Computed values

RhNiSi (P4/nmm) by r2SCAN meta-GGA → energy above hull 37 meV/atom, cohesive energy 5.61 eV/atom, states at Fermi level 0.65 per eV per atom, unenhanced Sommerfeld coefficient 4.62 mJ/(mol K²), density 8.71 g/cm³
ZnSrSb₂ (I4/mmm) by r2SCAN+rVV10 → energy above hull 5 meV/atom, cohesive energy 2.99 eV/atom, states at Fermi level 0.13 per eV per atom, unenhanced Sommerfeld coefficient 1.20 mJ/(mol K²), density 6.00 g/cm³, formation energy with spin-orbit coupling -0.686 eV/atom
SrLiGe₂ (Pnma) by r2SCAN meta-GGA → energy above hull 0.0 meV/atom, cohesive energy 3.39 eV/atom, states at Fermi level 0.25 per eV per atom, unenhanced Sommerfeld coefficient 2.36 mJ/(mol K²), density 4.30 g/cm³
SrMg2AuZn (I4mm) by r2SCAN meta-GGA → energy above hull 25 meV/atom, cohesive energy 2.45 eV/atom, states at Fermi level 0.56 per eV per atom, unenhanced Sommerfeld coefficient 6.55 mJ/(mol K²), density 5.57 g/cm³, formation energy with spin-orbit coupling -0.438 eV/atom
Sn₄GaAg₃Ba₂ (P4̄m2) by r2SCAN meta-GGA → energy above hull 8 meV/atom, cohesive energy 3.29 eV/atom, states at Fermi level 0.37 per eV per atom, unenhanced Sommerfeld coefficient 8.7 mJ/(mol K²), density 7.10 g/cm³, formation energy with spin-orbit coupling -0.437 eV/atom
VCrPt6 (P-6m2) by r2SCAN meta-GGA → energy above hull 67 meV/atom, cohesive energy 5.66 eV/atom, states at Fermi level 1.30 per eV per atom, unenhanced Sommerfeld coefficient 24.56 mJ/(mol K²), density 17.82 g/cm³, formation energy with spin-orbit coupling -0.368 eV/atom
FeBi₂F₁₁ (Ibam) by r2SCAN+U → energy above hull 138 meV/atom, states at Fermi level 0.13 per eV per atom, unenhanced Sommerfeld coefficient 4.3 mJ/(mol K²), density 5.40 g/cm³, formation energy with spin-orbit coupling -2.123 eV/atom
Pb₃CdCa₅ (P6₃/mcm) by r2SCAN meta-GGA → energy above hull 38 meV/atom, cohesive energy 2.83 eV/atom, states at Fermi level 0.67 per eV per atom, unenhanced Sommerfeld coefficient 14.22 mJ/(mol K²), density 5.71 g/cm³, formation energy with spin-orbit coupling -0.640 eV/atom